We ran r²SCAN+U on the (010) surface plane of SnV3O9 (tin vanadium oxide) (Cc) and found that its ΔE_H* (anion site) is -1.17 eV.